Simulation summary

compound; symmetry; method; remark; result
intermetallic MnFe₂Ni₉; Cmmm, orthorhombic; MEAM (force field); -; "volume of the conventional unit cell 270.2 Å³; number of atoms in the cell 24"
BaPtBiF; P4/nmm; r2SCAN; -; "volume of the conventional unit cell 193.9 Å³; number of formula units Z 2"
AgAs₂CuS₂; Pmn2₁, orthorhombic; SevenNet-0 (machine-learned potential); -; "volume of the conventional unit cell 262.5 Å³; number of formula units Z 2"
gadolinium hafnium oxide (Gd₂Hf₄O₁₁); Cm, monoclinic; r2SCAN; -; volume of the conventional unit cell (Z = 2) 415.1 Å³
intermetallic VAl; Cmmm, orthorhombic; vdW-DF-cx; -; "volume of the conventional unit cell 56.20 Å³; number of formula units Z 2"
AsSbSc₂; R3̄m, rhombohedral; SevenNet-l3i5 (machine-learned potential); -; volume of the conventional unit cell (hexagonal axes, 12 atoms) 275.5 Å³
manganese silicide (Mn₃Si); I4/mmm, tetragonal; r2SCAN; -; "volume of the conventional unit cell 96.24 Å³; number of formula units Z 2"
calcium lead sulfide (CaPb₄S₅); I4/m, tetragonal; PBEsol; -; "volume of the conventional unit cell (20 atoms) 502.8 Å³; volume per atom 25.14 Å³"
magnesium thallium indium hydride (Mg₂TlInH₆); P4/mmm, tetragonal; PBE; -; volume of the conventional unit cell (20 atoms) 259.5 Å³
intermetallic Ir₅Co₇; P3m1, trigonal; SevenNet-0 (machine-learned potential); not the ground state; "volume of the conventional unit cell (12 atoms) 151.9 Å³; volume per atom 12.65 Å³"
N₄NbO₄Ta₃; Cm, monoclinic; PET-OMat-S (machine-learned potential); -; "volume of the conventional unit cell 331.5 Å³; number of formula units Z 2"
tungsten molybdenum sulfide (WMoS₄); P6̄m2, hexagonal; PBE+D3(BJ); -; "volume of the conventional unit cell 104.0 Å³; number of formula units Z 1; volume per atom 17.33 Å³"
hafnium vanadium nitride (HfV₂N); P4/nmm, tetragonal; OFR2; -; volume of the conventional unit cell (8 atoms) 100.6 Å³
calcium tin molybdenum oxide (CaSnMoO₆); P312, trigonal; MACE-MPA-0 (machine-learned potential); -; volume of the conventional unit cell (Z = 1) 125.3 Å³
O₆Sb₂SnSr; R3, rhombohedral; PET-OMAD-S+D3(BJ) (machine-learned potential); doubtful: it relaxed to a cell whose proportions differ from the given one's by over 8%; "volume of the conventional unit cell (hexagonal axes) 440.5 Å³; number of atoms in the cell 30"
intermetallic LaOs; P6₃/mmc, hexagonal; r2SCAN+rVV10; -; "volume of the conventional unit cell 213.8 Å³; number of formula units Z 4"
GdGa2AlO6; R3; MACE-MPA-0 (machine-learned potential); -; volume of the conventional unit cell (hexagonal axes, Z = 3) 319.9 Å³
Li13Ti15C135; Cmmm; r2SCAN; -; "volume of the conventional unit cell 3048 Å³; number of atoms in the cell 326"
barium strontium titanium oxide (BaSrTi₂O₆); Amm2, orthorhombic; SevenNet-0 (machine-learned potential); -; volume of the conventional unit cell (20 atoms) 258.5 Å³
intermetallic Sc₂Cu₁₇; R3̄m, rhombohedral; r2SCAN; -; volume of the conventional unit cell (hexagonal axes, Z = 3) 734.2 Å³
CdI2-type Se₂Sn; -; PBE+D3; -; "volume of the conventional unit cell (3 atoms) 80.72 Å³; volume per atom 26.91 Å³"
intermetallic CaZn₁₁Al; C2/m, monoclinic; r2SCAN; -; "volume of the conventional unit cell (Z = 2) 403.5 Å³; volume per atom 15.52 Å³"
MgO₅SbSc; Cmc2₁, orthorhombic; r2SCAN; -; "volume of the conventional unit cell 407.4 Å³; number of formula units Z 4; volume per atom 12.73 Å³"
Ba4Ta6O19; I23; r2SCANh; -; volume of the conventional unit cell (Z = 2) 885.7 Å³